Calculated properties

r2SCAN gives Dy14In2O23(O2) [P1, triclinic] a calculated density of 8.12 g/cm^3 and a ΔE vs. competing phases of 32 meV per atom.
r2SCAN+rVV10 gives YPtTiTe5 [C2/m] a calculated density of 7.17 g/cm^3, a ΔE vs. competing phases of 62 meV per atom, an atomisation energy per atom of 4.40 eV atom⁻¹ and a Fermi-level density of states of 0.17 per eV per atom.
r2SCAN+rVV10 predicts that MoGa6Al7Sb6As7F [R3, rhombohedral] has a calculated density of 4.70 g/cm^3, an atomisation energy per atom of 3.47 eV atom⁻¹ and a Fermi-level density of states of 0.107 per eV per atom.
r2SCAN predicts that ZrNb2W3 [P4/mmm, tetragonal] has a calculated density of 13.13 g/cm^3, a mean nearest-neighbor separation of 2.800 angstrom, a lattice parameter a of 3.247 angstrom, a unit cell dimension c of 9.939 angstrom and a mean bond length between the Zr site and its 8 nearest neighbours of 2.916 angstrom.
r2SCAN predicts that ordered MgTe0.25Se0.75 [R3m, rhombohedral] has a calculated density of 3.42 g/cm^3, a ΔE vs. competing phases of 24 meV per atom and an atomisation energy per atom of 3.43 eV atom⁻¹.
r2SCAN+rVV10 gives amorphous B52Si35Ca13 oxide (remark: a learned potential made the glass) a mass density (ρ) of 2.196 g/cm^3, a Young modulus of 44.784 GPa, an avg. CN of cations of 3.844, an average bond distance of 1.691 angstrom and a ΔE_form of -2.797 eV atom⁻¹.
r2SCAN predicts that ScMn6Ga2Ge4 [P-6m2, hexagonal] has a calculated density of 6.90 g/cm^3, a ΔE vs. competing phases of 43 meV per atom, an atomisation energy per atom of 3.70 eV atom⁻¹ and a Fermi-level density of states of 0.55 per eV per atom.
r2SCAN+rVV10 gives amorphous Zr39La22Si20Y19 oxide (remark: a learned potential made the glass) a mass density (ρ) of 5.14 g/cm^3.
r2SCAN gives melt-quenched amorphous Ta71Ni18Ti11 (remark: a learned potential made the glass) a mass density (ρ) of 14.2 g/cm^3.
r2SCAN gives melt-quenched amorphous Ni48Co29B12Fe11 (remark: a learned potential made the glass) a mass density (ρ) of 8.47 g/cm^3.
r2SCAN gives melt-quenched amorphous Fe72Si15Zr13 (remark: a learned potential made the glass) a mass density (ρ) of 7.028 g/cm^3 and a ΔE_form of -0.084 eV atom⁻¹.
r2SCAN gives Zr2Co2NiIr [C2/m] a calculated density of 10.65 g/cm^3, a mean nearest-neighbor separation of 2.593 angstrom, a lattice parameter a of 8.426 angstrom, a lattice parameter b of 4.917 angstrom, a unit cell dimension c of 5.001 angstrom and a conventional unit cell angle β of 124.0 degrees.
r2SCAN predicts that Sc16TiGe15O56 [R-3m, rhombohedral] has a calculated density of 5.13 g/cm^3, a ΔE vs. competing phases of 7 meV per atom and an atomisation energy per atom of 6.07 eV atom⁻¹.
r2SCAN predicts that Li2FeGe [F-43m, cubic] has a calculated density of 4.43 g/cm^3, a ΔE vs. competing phases of 159 meV per atom, an atomisation energy per atom of 3.06 eV atom⁻¹ and a Fermi-level density of states of 0.41 per eV per atom.
r2SCAN predicts that UCoGa [P-62m, hexagonal] has a calculated density of 12.2 g/cm^3. Measurements on UCoGa (P-62m) find a density of 11.96 g/cm³ (300 K).
r2SCAN+rVV10 predicts that ordered Sn0.5Ge0.5S [P21/m, monoclinic] has a calculated density of 4.63 g/cm^3, a ΔE vs. competing phases of 30 meV per atom and an atomisation energy per atom of 3.80 eV atom⁻¹.
r2SCAN predicts that Mg3Pt7Au4 [Cmmm, orthorhombic] has a calculated density of 16.61 g/cm^3, a ΔE vs. competing phases of 6 meV per atom, an atomisation energy per atom of 4.68 eV atom⁻¹ and a Fermi-level density of states of 0.53 per eV per atom.
r2SCAN gives Mn2Pt5Zn [Pbam] a calculated density of 16.21 g/cm^3, a ΔE vs. competing phases of 4 meV per atom, an atomisation energy per atom of 5.14 eV atom⁻¹ and a Fermi-level density of states of 0.39 per eV per atom.
r2SCAN predicts that RhPd2Pt [P4/mmm, tetragonal] has a calculated density of 14.3 g/cm^3.
r2SCAN gives CaPdInPb [Cmc21, orthorhombic] a calculated density of 8.14 g/cm^3, a ΔE vs. competing phases of 7 meV per atom, an atomisation energy per atom of 3.48 eV atom⁻¹ and a Fermi-level density of states of 0.31 per eV per atom.
r2SCAN+U gives Li4Mo3O8 [C2, monoclinic] a calculated density of 4.55 g/cm^3 and a ΔE vs. competing phases of 68 meV per atom.
r2SCAN gives Zr5Te6 [P-3m1, trigonal] a calculated density of 7.04 g/cm^3, a ΔE vs. competing phases of 32 meV per atom, an atomisation energy per atom of 4.86 eV atom⁻¹ and a Fermi-level density of states of 0.51 per eV per atom.
r2SCAN+U predicts that Co2Mn3Cr3O16 [Cm, monoclinic] has a calculated density of 4.83 g/cm^3.
r2SCAN+U predicts that Cs3FeF6 [Fm-3m, cubic] has a calculated density of 4.44 g/cm^3.